Calculated properties

Task: estimate the DFT-r2SCAN result for the actinium palladium oxide Ac$_3$PdO$_6$ in P$\bar{1}$.
Answer: maximum spin moment within an atomic sphere 0.40 μ_B

Task: estimate the DFT-r2SCAN result for FeV2Se4 in C2/m.
Answer: maximum spin moment within an atomic sphere 3.48 μ_B

Task: estimate the DFT-r2SCAN result for Ag2Cr3TaS8 in P2/m.
Answer: maximum spin moment within an atomic sphere 2.72 μ_B

Q: What does r²SCAN+rVV10 give for TiSiTe$_3$ in R$\bar{3}$?
A: The maximum spin moment within an atomic sphere is 0.82 μ_B.